inverse spinel NFO (No. 74)
functional: GGA-PBE
conventional cell volume: 289.5 Å³
number of atoms in the cell: 28

CH3I (P21/c)
functional: PBEsol+D3(BJ)
conventional cell volume: 285.8 Å³
number of formula units Z: 4

HfWO4 (P4/mmm)
functional: PET-MAD-S 1.6 (machine-learned potential)
conventional cell volume: 61.83 Å³
number of atoms in the cell: 6

orthorhombic Hf3TaPt8 (No. 71)
functional: MACE-MPA-0 (machine-learned potential)
conventional cell volume: 413.5 Å³
number of formula units Z: 2

cubic LiScPdNi (No. 216)
functional: r2SCAN-L
conventional cell volume (16 atoms): 237.5 Å³

tetragonal TaRhIrGa (No. 119)
functional: r²SCAN
conventional cell volume (Z = 2): 118.6 Å³

monoclinic CsCr5Te3Se5 (No. 8)
functional: r²SCAN
conventional cell volume (Z = 2): 695.8 Å³

HfNbGe2O8 (I-4)
functional: MACE-MPA-0 (machine-learned potential)
conventional cell volume (24 atoms): 250.1 Å³